We ran DFT-r2SCAN on Ta3Mn2 in P4/mmm and found that its magnetic moment is 0.00 μB/atom.
When monoclinic CdHg$_2$In$_3$Sb$_3$O$_3$ in Cm, monoclinic is calculated with DFT-HSE06, the electron effective mass is 0.11 m_e.
We ran DFT-r2SCAN on tetragonal intermetallic MgRhZn$_2$ in I4/mmm, tetragonal and found that its field gradient Vzz (Zn) is -3.88 ×10²¹ V/m², its field gradient's asymmetry (Zn) is 0.00, its quadrupole coupling size (Zn) is 11.5 MHz and its highest NQR line (Zn) is 3.44 MHz.
We ran DFT-r2SCAN on trigonal K$_3$Nb$_3$O$_6$(BO$_3$)$_2$ in P31m, trigonal and found that its powder d is 8.87 pm/V, its largest d with pump and harmonic polarised alike is 16.8 pm/V and its Miller ratio is 0.305 pm/V.
When CB electrons in B1 NaF is calculated with r²SCAN + spin-orbit coupling, the Seebeck coefficient at 900 K (doping 1e+18 per cm³) is -564 μV/K, the Seebeck coefficient at 900 K (doping 1e+19 per cm³) is -367 μV/K and the Seebeck coefficient at 900 K (doping 1e+20 per cm³) is -180 μV/K.
We ran DFT-r2SCAN on LuPtP in P-6m2 and found that its unscreened plasma energy of free electrons is 4.63 eV, its least unscreened plasma energy over polarisations is 4.55 eV, its sunlight absorbed by an opaque piece is 52 %, its daylight through a 10 nm film is 35 % and its width of hyperbolic range is 0.00 eV.
We ran DFT-r2SCAN on orthorhombic rubidium ruthenium oxide (Rb$_2$RuO$_4$) in Pnma, orthorhombic and found that its density is 4.01 g/cm³, its energy above competing phases is -60 meV/atom and its cohesive energy is 4.21 eV/atom.
When hexagonal barium copper antimonide (BaCuSb) in P6$_3$/mmc, hexagonal (+1.5% biaxial strain in the (10-10) plane) is calculated with DFT-r2SCAN, the theoretical band gap is 0.00 eV.
When ScNi5B2 in Immm is calculated with DFT-r2SCAN, the width of hyperbolic range is 0.00 eV and the mean interband ε2 from 800 to 2500 nm is 47.
When orthorhombic lithium strontium copper nitride (Li$_7$Sr$_2$CuN$_4$) in Imm2, orthorhombic is calculated with r²SCAN + spin-orbit coupling, the valence spin splitting is 1 meV, the conduction spin splitting is 6 meV and the conduction spin splitting coefficient α is 0.08 eV Å.
When rhombohedral beta-CuCNS (+2% uniaxial strain along [11-20], other dimensions held) is calculated with DFT-PBEsol, the lowest optical phonon at the zone centre (negative if imaginary) is 126.2 cm⁻¹, the mean electronic relative permittivity is 4.971 and the long-wavelength refractive index (mean over directions) is 2.230.
We ran DFT-r2SCAN on orthorhombic intermetallic Pd$_6$PtIn$_2$ in Fmmm, orthorhombic and found that its states at the Fermi level per eV per atom of its element (Pd 4d) is 0.38, its states at the Fermi level per eV per atom of its element (Pt 5d) is 0.55, its states at the Fermi level per eV per atom of its element (In 5s) is 0.11 and its states at the Fermi level per eV per atom of its element (In 5p) is 0.20.
When orthorhombic calcium vanadium oxide (CaV$_2$O$_6$) in Pmn2$_1$, orthorhombic is calculated with DFT-r2SCAN, the field gradient Vzz (Ca) is -3.77 ×10²¹ V/m², the field gradient's asymmetry (Ca) is 0.41, the quadrupole coupling size (Ca) is 3.72 MHz, the highest NQR line (Ca) is 0.783 MHz, the field gradient Vzz (V) is 5.73 ×10²¹ V/m² and the field gradient's asymmetry (V) is 0.04.
When monoclinic Sc$_3$AsPO in P2$_1$/m, monoclinic is calculated with DFT-r2SCAN, the elastic constant (C11) is 138 GPa, the elastic constant (C12) is 62.5 GPa, the elastic constant (C13) is 47.2 GPa, the elastic constant (C22) is 187 GPa, the elastic constant (C23) is 33.6 GPa and the elastic constant (C33) is 159 GPa.
When CaCdNb4O12 in C2/m (-0.5% uniaxial strain along [010]) is calculated with DFT-r2SCAN, the electron effective mass is 1.40 m_e.
We ran r²SCAN+rVV10 on monoclinic CdS$_2$O$_3$·2H$_2$O in P2$_1$/c, monoclinic (remark: without LO-TO splitting) and found that its highest zone-center phonon is 3638 cm-1.
We ran PBEsol+DMFT on monoclinic iron palladium platinum telluride (Fe$_2$PdPtTe$_8$) in C2/m, monoclinic and found that its largest lasting moment of a d shell in the paramagnet is 0.847 μB, its largest instantaneous moment of a d shell is 1.801 μB and its mass enhancement of the quasiparticles is 1.658.
We ran DFT-r2SCAN on LaNiPdGe2 in P4/nmm and found that its interband ε2 (3 eV) is 9.9 and its interband ε2 (5 eV) is 7.9.
When RhAsP in P21/c is calculated with DFT-r2SCAN, the volume is 16.3 Å³/atom.
We ran r²SCAN+rVV10 on monoclinic yttrium bismuth selenide (YBiSe$_3$) in P2$_1$/m, monoclinic and found that its isochoric specific heat at 298 K is 0.226 J/(g K).
We ran r²SCAN+rVV10 on C2/m NbAs2(20-1) on P63/mmc Zr(10-10) and found that its work of separation is 3.67 J/m², its shortest distance across is 2.57 Å and its contact potential is 1.26 eV.
When triclinic thallium copper palladium chloride (TlCu$_2$PdCl$_8$) in P$\bar{1}$, triclinic is calculated with r²SCAN+rVV10, the energy above hull is 96 meV/atom, the cohesive energy is 2.89 eV/atom, the density is 4.20 g/cm³ and the formation energy with spin-orbit coupling is -0.756 eV/atom.
When orthorhombic intermetallic Au$_3$Ga$_2$ in Pnma, orthorhombic is calculated with DFT-r2SCAN, the states at Fermi level with spin-orbit coupling is 0.24 per eV per atom.
We ran DFT-r2SCAN on Pb3(B3O7)(NO3) in Pnma and found that its distance to the next valence band is 0.00 eV.